r2SCAN meta-GGA predicts that LiB(OH)4 in Pbca has a constant-volume heat capacity (Cv, 50 K) of 13 J/(mol K), a constant-volume heat capacity (Cv, 100 K) of 36 J/(mol K), a constant-volume heat capacity (Cv, 200 K) of 78 J/(mol K), a constant-volume heat capacity (Cv, 298 K) of 113 J/(mol K), a constant-volume heat capacity (Cv, 600 K) of 173 J/(mol K) and a constant-volume heat capacity (Cv, 1000 K) of 203 J/(mol K).
r2SCAN meta-GGA predicts that WAl12 in Im-3 has a constant-volume heat capacity (Cv, 50 K) of 36 J/(mol K), a constant-volume heat capacity (Cv, 100 K) of 143 J/(mol K), a constant-volume heat capacity (Cv, 200 K) of 255 J/(mol K), a constant-volume heat capacity (Cv, 298 K) of 290 J/(mol K), a constant-volume heat capacity (Cv, 600 K) of 315 J/(mol K) and a constant-volume heat capacity (Cv, 1000 K) of 321 J/(mol K).
r2SCAN+rVV10 predicts that VO2F in Pnma has a constant-volume heat capacity (Cv, 50 K) of 12.0 J/(mol K), a constant-volume heat capacity (Cv, 100 K) of 32.4 J/(mol K), a constant-volume heat capacity (Cv, 200 K) of 58.0 J/(mol K), a constant-volume heat capacity (Cv, 298 K) of 72.4 J/(mol K), a constant-volume heat capacity (Cv, 600 K) of 90.0 J/(mol K) and a constant-volume heat capacity (Cv, 1000 K) of 95.6 J/(mol K).
r2SCAN+rVV10 predicts that YInS3 in P21/m has a constant-volume heat capacity (Cv, 50 K) of 36.0 J/(mol K), a constant-volume heat capacity (Cv, 100 K) of 71.5 J/(mol K), a constant-volume heat capacity (Cv, 200 K) of 104.0 J/(mol K), a constant-volume heat capacity (Cv, 298 K) of 114.5 J/(mol K), a constant-volume heat capacity (Cv, 600 K) of 122.0 J/(mol K) and a constant-volume heat capacity (Cv, 1000 K) of 123.5 J/(mol K).